First-principles data

[r²SCAN] SnZn5Ir6 (space group Immm, orthorhombic), 193Ir Mössbauer spectrum: mean isomer shift against Ir metal = -1.29 mm/s